Ni2AgAl3 [P4/mmm] by r2SCAN meta-GGA → interband ε2 at 3 eV 13, interband ε2 at 5 eV 9.2
orthorhombic Hf4AlN2 [#63] by r2SCAN meta-GGA → interband ε2 at 3 eV 14, interband ε2 at 5 eV 7.7
cubic Sc2IrPd [#225] by r2SCAN meta-GGA → interband ε2 at 3 eV 7.0, interband ε2 at 5 eV 15
monoclinic RhPt2Ga8 [#12] by r2SCAN meta-GGA → interband ε2 at 0.5 eV 101, interband ε2 at 0.75 eV 57, interband ε2 at 1 eV 39, interband ε2 at 1.25 eV 32, interband ε2 at 1.5 eV 26, interband ε2 at 2 eV 22
hexagonal ScTc2Be9 [#194] by r2SCAN meta-GGA → interband ε2 at 3 eV 22, interband ε2 at 5 eV 6.0
tetragonal YIrSn3 [#107] by r2SCAN meta-GGA → interband ε2 at 0.5 eV 27, interband ε2 at 0.75 eV 38, interband ε2 at 1 eV 32, interband ε2 at 1.25 eV 27, interband ε2 at 1.5 eV 42, interband ε2 at 2 eV 25
Ca5RhAu4 [P4/mmm] by r2SCAN meta-GGA → interband ε2 at 0.5 eV 43, interband ε2 at 0.75 eV 19, interband ε2 at 1 eV 15, interband ε2 at 1.25 eV 17, interband ε2 at 1.5 eV 12, interband ε2 at 2 eV 6.4
tetragonal Ba2AgAu2 [#127] by r2SCAN meta-GGA → interband ε2 at 0.5 eV 42, interband ε2 at 0.75 eV 27, interband ε2 at 1 eV 24, interband ε2 at 1.25 eV 18, interband ε2 at 1.5 eV 20, interband ε2 at 2 eV 13